formula; space group; case; experiment; method; remark; formation energy [eV per atom]
CaZn2WN4; Pmn21; -; -; DFT (r2SCAN); -; -0.71
ScIn3BN5; R3m; -; -; DFT-PBEsol; -; -0.19
auric chloride; P21/c; -; formation enthalpy -28.1 kcal/mol (298 K); r2SCAN-L; -; -0.41
Zn2AlNO2; Cmc21; -; -; SevenNet-0+D3(BJ) (machine-learned potential); -; -1.55
Co3InSn2; P6/mmm; -; -; DFT (r2SCAN); -; 0.03
θ-copper dialuminide; -; -; formation enthalpy -9.75 kcal/mol (298 K); DFT (r2SCAN); -; -0.16
Ag6Sn; Cmmm; non-spin-polarized; -; DFT (r2SCAN); -; 0.03
Ir16Si31; I-43m; -; -; DFT (r2SCAN); -; -0.52
CrTi2V2O8; P1; -; -; r2SCAN+U; -; -2.80
HMnCl3; P-1; -; -; r2SCAN+rVV10; not the ground state; -1.24
YMg2Ga; P4/mmm; -; -; DFT (r2SCAN); -; -0.32
Sr2Mg15In2; R-3m; -; -; DFT (r2SCAN); -; -0.11